Simulation summary

When neutral Va_B (site 2 of 2) in huntite-type ErAl3B4O12 (periodic cell with 40 atoms) is calculated with TASK, the calculated width of the largest electronic gap close to EF is 0.788 eV.